Ga₂K₂As₂O₇ [No. 44] | r2SCAN shifted to the HSE06 gap | RI at 589 nm (along a): 1.72 | nb(589 nm): 1.67 | refractive index at 589 nm for light polarized along c: 1.72
EuLiBS₃ [No. 62] | r2SCAN shifted to the HSE06 gap | RI at 589 nm (along a): 2.75 | nb(589 nm): 2.64 | refractive index at 589 nm for light polarized along c: 2.90
C10H8AgN3O2 [P2/c] | r2SCAN+rVV10 shifted to the HSE06 gap | 589 nm refractive index along an indicatrix axis inclined at 23° to a: 1.75 | nb(589 nm): 1.90 | n(589 nm) at 42° from c: 2.07
PdRbCs₂O₂ [No. 58] | r2SCAN+rVV10 shifted to the HSE06 gap | RI at 589 nm (along a): 1.74 | nb(589 nm): 2.07 | refractive index at 589 nm for light polarized along c: 1.88
Np₃Rb₂CsO₁₂ [No. 166] | r2SCAN shifted to the HSE06 gap+SOC | no(589 nm): 2.25 | refractive index at 589 nm for light polarized along c: 1.99
NpScBa₂O₆ [No. 12] | r2SCAN shifted to the HSE06 gap | refractive index at 589 nm nearly normal to the ab plane: 2.06 | nb(589 nm): 2.08 | 589 nm refractive index along an indicatrix axis inclined at 6° to a: 2.08
Nb₂ZnSr₃O₉ [No. 164] | r2SCAN shifted to the HSE06 gap | no(589 nm): 2.13 | refractive index at 589 nm for light polarized along c: 2.11
Rb₂N₃Br [No. 127] | r2SCAN+rVV10 shifted to the HSE06 gap | no(589 nm): 1.83 | refractive index at 589 nm for light polarized along c: 1.60